Computed values

When Pd9Cu2Au (P4/mmm, no. 123) is calculated with r2SCAN meta-GGA, the E_above_hull is 2 meV/atom, the atomisation energy per atom is 4.07 eV/atom, the DOS at EF is 1.15 per eV per atom, the Sommerfeld constant without mass enhancement is 32.5 mJ/(mol K²), the mass density is 12.14 g/cc and the ΔEf with SOC is -0.060 eV/atom. When NbNi2Rh (Pmmn, no. 59) is calculated with r2SCAN meta-GGA, the E_above_hull is 4 meV/atom, the atomisation energy per atom is 5.67 eV/atom, the DOS at EF is 0.36 per eV per atom, the Sommerfeld constant without mass enhancement is 3.44 mJ/(mol K²) and the mass density is 10.09 g/cc. We ran r2SCAN meta-GGA on BaPdPb2Sn (I4mm, no. 107) and found that its E_above_hull is 0.0 meV/atom, its atomisation energy per atom is 3.61 eV/atom, its DOS at EF is 0.37 per eV per atom, its Sommerfeld constant without mass enhancement is 4.35 mJ/(mol K²), its mass density is 8.86 g/cc and its ΔEf with SOC is -0.600 eV/atom. When Sr4P (Pm-3m, no. 221) is calculated with r2SCAN+rVV10, the E_above_hull is 100 meV/atom, the atomisation energy per atom is 2.81 eV/atom, the DOS at EF is 0.61 per eV per atom, the Sommerfeld constant without mass enhancement is 7.15 mJ/(mol K²) and the mass density is 2.82 g/cc.